DFT results

Compound & Symmetry & System & Functional & Remark & Calculated smallest direct gap [eV] \\
\hline
ordered Ge0.25Si0.75 & P2/m, #10 & -1.5% (010) biaxial strain, out-of-plane dimension fixed & GFN1-xTB (tight binding) & doubtful: the gap is so narrow that the bands may be crossed or inverted & 0.376 \\
CaBa2SeO6 & Fm-3m, #225 & using the Ba2SrSeO6 cell parameters & DD-RSH-CAM & - & 5.451 \\
H2AlCl5 & P1, #1 & - & r2SCAN+D3(BJ) & - & 6.123 \\
ordered AgTe0.25S1.75 & P1, #1 & +3.6% (001) biaxial strain, out-of-plane dimension fixed & GGA-PBEsol & - & 1.179 \\